{"formula": "monoclinic Cs2NiP2S6", "sg": "P21/c, #14", "xc": "r2SCAN+rVV10", "net magnetic moment [μB per formula unit]": 0.00}
{"formula": "orthorhombic La3Bi7", "sg": "Cmmm, #65", "xc": "r²SCAN", "net moment [μB/formula unit]": 0.00}
{"formula": "NdBi2O4Cl", "sg": "P4/mmm", "xc": "sX-LDA", "remark": "other calculations of this phase find no net moment", "net moment per formula unit [μB]": 3.00}
{"formula": "trigonal CaMn2P2", "sg": "P-3m1, #164", "xc": "HSEsol", "remark": "doubtful: it relaxed to a cell whose proportions differ from the given one's by over 8%; other calculations of this phase find no net moment", "magnetic moment [μB/formula unit]": 9.98}
{"formula": "tetragonal Ti2Ag3", "sg": "I4/mmm, #139", "xc": "LDA", "remark": "another spin order may be lower", "net moment [μB per formula unit]": 1.18}
{"formula": "tetragonal BaSrV2O6", "sg": "P4/mmm, #123", "xc": "r²SCAN", "magnetic moment per formula unit [μB]": 2.0}
{"formula": "tetragonal CoNi5Cu4", "sg": "P4/mmm, #123", "xc": "SOGGA", "remark": "another spin order may be lower", "magnetic moment per formula unit [μB]": 2.99}
{"formula": "cubic Ni3As4O6F6", "sg": "I-43m, #217", "xc": "PBE+U", "remark": "another spin order may be lower", "net moment per formula unit [μB]": 1.99}
{"formula": "Heusler MgNi2Sn", "xc": "r²SCAN", "total spin moment [μB/formula unit]": 0.00}
{"formula": "tetragonal Fe2IrZn", "sg": "P4/mmm, #123", "xc": "HSE", "remark": "other calculations of this phase find no net moment", "total magnetic moment [μB per formula unit]": 6.62}
{"formula": "monoclinic NbVCl4", "sg": "P2/c, #13", "xc": "r2SCAN+U+rVV10", "net magnetic moment per formula unit [μB]": 0.00}
{"formula": "orthorhombic Sc6ZrTi", "sg": "Pmm2, #25", "xc": "rSCAN", "magnetic moment [μB/formula unit]": 0.01}
{"formula": "SrLu2ZnO5", "sg": "Immm", "xc": "r²SCAN", "net moment per formula unit [μB]": 0.00}
{"formula": "tetragonal KUWO6", "sg": "P4/nmm, #129", "xc": "r2SCAN+U", "total spin moment per formula unit [μB]": 0.00}
{"formula": "orthorhombic CeCuAl3", "sg": "Fmm2, #42", "xc": "HSE", "remark": "another spin order may be lower", "net moment [μB/formula unit]": 1.02}
{"formula": "monoclinic SnPO4", "sg": "C2/c, #15", "xc": "HSE", "magnetic moment per formula unit [μB]": 0.00}
{"formula": "triclinic Ti2SiS5", "sg": "P-1, #2", "xc": "r2SCAN+rVV10", "remark": "the magnetic order is undecided", "net moment per formula unit [μB]": 0.51}
{"formula": "rhombohedral Ti3WRe", "sg": "R3m, #160", "xc": "r²SCAN", "total magnetic moment [μB per formula unit]": 0.33}
{"formula": "stannite-type Cu2CoSnSe4", "xc": "GGA-PBEsol", "remark": "other calculations of this phase find no net moment", "net moment per formula unit [μB]": 2.46}
{"formula": "orthorhombic Ca3Ni2", "sg": "Cmmm, #65", "xc": "r²SCAN", "net magnetic moment [μB per formula unit]": 0.00}
{"formula": "orthorhombic YMnSi", "sg": "Pnma, #62", "xc": "r²SCAN", "magnetic moment [μB/formula unit]": 0.00}
{"formula": "tetragonal LaPt3P", "sg": "P4/nmm, #129", "xc": "r²SCAN", "magnetic moment [μB per formula unit]": 0.00}
{"formula": "CsKCl2", "sg": "P4/mmm", "xc": "r2SCAN+rVV10", "total magnetic moment [μB/formula unit]": 0.00}
{"formula": "tetragonal Ti2NiGa", "sg": "P4/mmm, #123", "xc": "r²SCAN", "net magnetic moment [μB/formula unit]": 0.2}